First-principles data

- Rb4ScCr2F12 in Cm: r²SCAN+U volume of the unit cell (Z = 2) 590.5 Å³, volume per atom 15.54 Å³